We ran r2SCAN+rVV10 with HSE06 band edges on the fcc Ag(110)/CaFe2O4-type SrY$_2$O$_4$(001) interface (remark: this method failed a lab check: a barrier's change between two metals on one substrate) and found that its barrier height Φ$_{Bn}$ is 2.19 eV and its barrier height Φ$_{Bp}$ is 3.11 eV.